Simulation summary

Within r²SCAN, Au6 Ba2 In1 Si1 in R-3m is found to have a conventional cell volume (hexagonal axes, 30 atoms) of 750.0 Å³ and a volume per atom of 25.00 Å³.